Computed values

the bands' velocities (r2SCAN, with PBEsol's spin-orbit correction) predicts that Pt3Sn2Bi (Cmcm) has a plasma energy in r2SCAN of 4.12 eV.